GGA-PBE run on NbW3 (space group Fm-3m) finished: unit cell volume (16 atoms) = 263.7 Å³
r²SCAN+D3(BJ) run on Zr2TiS2Se4 (space group P3m1) finished: unit cell volume = 210.6 Å³, number of atoms in the cell = 9
r²SCAN+U run on Ag2BaMnV2O8 (space group P-3) finished: unit cell volume = 194.9 Å³, number of atoms in the cell = 14
GGA-PBE run on MgMo6S8 (space group R-3) finished: unit cell volume (hexagonal axes, 45 atoms) = 823.0 Å³
PBE+D3(BJ) run on TiMoS4 (space group Cm) finished: unit cell volume = 207.7 Å³, number of formula units Z = 2
r²SCAN run on MgZrF6 (space group Fm-3m) finished: unit cell volume = 508.2 Å³, number of atoms in the cell = 32, volume per atom = 15.88 Å³
PET-MAD-S 1.6 (machine-learned potential) run on K4BePAs (space group R3m) finished: unit cell volume (hexagonal axes, 21 atoms) = 690.7 Å³
DFT-LDA run on rock-salt ScS (space group Fm-3m) finished: unit cell volume (Z = 4) = 132.4 Å³
SevenNet-0 (machine-learned potential) run on AuInSeTe (space group R3m) finished: unit cell volume (hexagonal axes, 12 atoms) = 377.0 Å³
r²SCAN run on Sr5InAl2 (space group I4/mcm) finished: unit cell volume (32 atoms) = 1227 Å³
PET-OMat-S (machine-learned potential) run on InGaAl4P2Bi4 (space group Cm) finished: unit cell volume = 712.3 Å³, number of formula units Z = 2
GGA-PBEsol run on RbO (space group P63/mmc) finished: unit cell volume (8 atoms) = 163.5 Å³
r²SCAN+D3(BJ)-ATM run on Hf2ZrTiS4Se4 (space group C2/m) finished: unit cell volume = 561.0 Å³, number of formula units Z = 2, volume per atom = 23.37 Å³
PET-MAD-S 1.6+D3(BJ) (machine-learned potential) run on ordered Cd0.25Hg0.75S (space group I-42m) finished: unit cell volume (16 atoms) = 408.5 Å³
r²SCAN run on Sn4CdTe5 (space group P-6m2) finished: unit cell volume = 780.0 Å³, number of formula units Z = 2
r²SCAN+U+rVV10 run on Co2TcO4(OH)3 (space group R-3) finished: unit cell volume (hexagonal axes, 156 atoms) = 1721 Å³